Na6O(PO4)Br (F-43m, no. 216) | r2SCAN | average partial charge on sodium by Bader partitioning: 0.86 e | average partial charge on phosphorus by Bader partitioning: 3.84 e | average partial charge on oxygen by Bader partitioning: -1.63 e | average partial charge on bromine by Bader partitioning: -0.90 e
Ti6GaAs2 (P-62m) | r2SCAN | average partial charge on titanium by Bader partitioning: 1.00 e | average partial charge on gallium by Bader partitioning: -2.09 e | average partial charge on arsenic by Bader partitioning: -1.96 e
Ti4CrC5 (R-3m, no. 166) | r2SCAN | average partial charge on titanium by Bader partitioning: 1.79 e | average partial charge on chromium by Bader partitioning: 1.40 e | average partial charge on carbon by Bader partitioning: -1.71 e
SrPd2GeSi (I4mm, no. 107) | r2SCAN | average partial charge on strontium by Bader partitioning: 1.41 e | average partial charge on palladium by Bader partitioning: -0.68 e | average partial charge on germanium by Bader partitioning: -0.20 e | average partial charge on silicon by Bader partitioning: 0.15 e
Sc3P2Se (P63/mmc, no. 194) | r2SCAN | average partial charge on scandium by Bader partitioning: 1.68 e | average partial charge on phosphorus by Bader partitioning: -1.83 e | average partial charge on selenium by Bader partitioning: -1.37 e
YSc2Rh9 (R-3m) | r2SCAN | average partial charge on yttrium by Bader partitioning: 1.81 e | average partial charge on scandium by Bader partitioning: 1.66 e | average partial charge on rhodium by Bader partitioning: -0.57 e
K2InCrBr6 (P21/c, no. 14) | r2SCAN+U+rVV10 | average partial charge on potassium by Bader partitioning: 0.86 e | average partial charge on indium by Bader partitioning: 0.83 e | average partial charge on chromium by Bader partitioning: 1.45 e | average partial charge on bromine by Bader partitioning: -0.67 e
Mn2ZnC (R3m, no. 160) | r2SCAN | average partial charge on manganese by Bader partitioning: 0.79 e | average partial charge on zinc by Bader partitioning: -0.21 e | average partial charge on carbon by Bader partitioning: -1.38 e
Ba3Al3Si2 (Cmcm, no. 63) | r2SCAN | average partial charge on barium by Bader partitioning: 1.14 e | average partial charge on aluminum by Bader partitioning: 0.33 e | average partial charge on silicon by Bader partitioning: -2.21 e
Sr2Mg(OH)6 (P21/c, no. 14) | r2SCAN | average partial charge on strontium by Bader partitioning: 1.65 e | average partial charge on magnesium by Bader partitioning: 1.76 e | average partial charge on oxygen by Bader partitioning: -1.39 e | average partial charge on hydrogen by Bader partitioning: 0.55 e
Fe4Pd5Cu (P4/mmm, no. 123) | r2SCAN | average partial charge on iron by Bader partitioning: 0.60 e | average partial charge on palladium by Bader partitioning: -0.52 e | average partial charge on copper by Bader partitioning: 0.20 e
Sr2ZnWO6 (P21/c) | r2SCAN | average partial charge on strontium by Bader partitioning: 1.64 e | average partial charge on zinc by Bader partitioning: 1.41 e | average partial charge on tungsten by Bader partitioning: 3.11 e | average partial charge on oxygen by Bader partitioning: -1.30 e
GaPSe2S2 (P222, no. 16) | r2SCAN+rVV10 | average partial charge on gallium by Bader partitioning: 1.22 e | average partial charge on phosphorus by Bader partitioning: 0.97 e | average partial charge on selenium by Bader partitioning: -0.40 e | average partial charge on sulfur by Bader partitioning: -0.69 e
KZn4P3 (R-3m, no. 166) | r2SCAN | average partial charge on potassium by Bader partitioning: 0.78 e | average partial charge on zinc by Bader partitioning: 0.65 e | average partial charge on phosphorus by Bader partitioning: -1.13 e
K2AcUSe4 (P2/m) | r2SCAN+rVV10 | average partial charge on potassium by Bader partitioning: 0.80 e | average partial charge on actinium by Bader partitioning: 1.97 e | average partial charge on uranium by Bader partitioning: 1.85 e | average partial charge on selenium by Bader partitioning: -1.36 e
LiCm2OsO6 (P21/c, no. 14) | r2SCAN | average partial charge on lithium by Bader partitioning: 0.91 e | ⟨q_Bader⟩(Cm): 2.14 e | average partial charge on osmium by Bader partitioning: 2.23 e | average partial charge on oxygen by Bader partitioning: -1.24 e
Zr9Re4P (P63/mmc, no. 194) | r2SCAN | average partial charge on zirconium by Bader partitioning: 0.97 e | average partial charge on rhenium by Bader partitioning: -1.65 e | average partial charge on phosphorus by Bader partitioning: -2.15 e
BaFe2(P2O7)2 (P-1, no. 2) | r2SCAN+U | average partial charge on barium by Bader partitioning: 1.72 e | average partial charge on iron by Bader partitioning: 2.08 e | average partial charge on phosphorus by Bader partitioning: 3.88 e | average partial charge on oxygen by Bader partitioning: -1.53 e
Sc4Bi3Se (Cmmm, no. 65) | r2SCAN+rVV10 | average partial charge on scandium by Bader partitioning: 1.56 e | average partial charge on bismuth by Bader partitioning: -1.57 e | average partial charge on selenium by Bader partitioning: -1.51 e
Sc4AgAl12 (Im-3m, no. 229) | r2SCAN | average partial charge on scandium by Bader partitioning: 1.36 e | average partial charge on silver by Bader partitioning: -2.62 e | average partial charge on aluminum by Bader partitioning: -0.23 e
CaZnO2 (P3121, no. 152) | r2SCAN | average partial charge on calcium by Bader partitioning: 1.57 e | average partial charge on zinc by Bader partitioning: 1.21 e | average partial charge on oxygen by Bader partitioning: -1.39 e
K2NaInF6 (Fm-3m) | r2SCAN | average partial charge on potassium by Bader partitioning: 0.91 e | average partial charge on sodium by Bader partitioning: 0.90 e | average partial charge on indium by Bader partitioning: 2.17 e | average partial charge on fluorine by Bader partitioning: -0.81 e
Fe5Sn (P-3m1, no. 164) | r2SCAN | average partial charge on iron by Bader partitioning: 0.02 e | average partial charge on tin by Bader partitioning: -0.09 e
C18H24N2O4Pd (P-1) | r2SCAN+rVV10 | average partial charge on nitrogen by Bader partitioning: -1.26 e | average partial charge on hydrogen by Bader partitioning: 0.06 e | average partial charge on palladium by Bader partitioning: 0.90 e | average partial charge on carbon by Bader partitioning: 0.28 e | average partial charge on oxygen by Bader partitioning: -1.22 e
YNiSiC (P4/nmm) | r2SCAN | average partial charge on yttrium by Bader partitioning: 1.89 e | average partial charge on nickel by Bader partitioning: -0.47 e | average partial charge on silicon by Bader partitioning: 0.99 e | average partial charge on carbon by Bader partitioning: -2.41 e
Ta4In (C2/m, no. 12) | r2SCAN | average partial charge on tantalum by Bader partitioning: 0.11 e | average partial charge on indium by Bader partitioning: -0.45 e
Zr6Sb2N (C2/m, no. 12) | r2SCAN | average partial charge on zirconium by Bader partitioning: 0.93 e | average partial charge on antimony by Bader partitioning: -1.83 e | average partial charge on nitrogen by Bader partitioning: -1.94 e
C4H3Cl2NS (P21/c, no. 14) | r2SCAN+rVV10 | average partial charge on carbon by Bader partitioning: 0.26 e | average partial charge on hydrogen by Bader partitioning: 0.12 e | average partial charge on nitrogen by Bader partitioning: -1.26 e | average partial charge on sulfur by Bader partitioning: 0.33 e | average partial charge on chlorine by Bader partitioning: -0.24 e
LuCuSeS (P3m1) | r2SCAN | average partial charge on lutetium by Bader partitioning: 1.94 e | average partial charge on copper by Bader partitioning: 0.45 e | average partial charge on selenium by Bader partitioning: -1.13 e | average partial charge on sulfur by Bader partitioning: -1.26 e
Na6AlF12 (R-3, no. 148) | r2SCAN | average partial charge on sodium by Bader partitioning: 0.91 e | average partial charge on aluminum by Bader partitioning: 2.64 e | average partial charge on fluorine by Bader partitioning: -0.67 e
HfPd5As (P4/mmm, no. 123) | r2SCAN | average partial charge on hafnium by Bader partitioning: 1.88 e | average partial charge on palladium by Bader partitioning: -0.39 e | average partial charge on arsenic by Bader partitioning: 0.05 e
ZnGaAlO4 (Imma, no. 74) | r2SCAN | average partial charge on zinc by Bader partitioning: 1.33 e | average partial charge on gallium by Bader partitioning: 1.99 e | average partial charge on aluminum by Bader partitioning: 2.58 e | average partial charge on oxygen by Bader partitioning: -1.48 e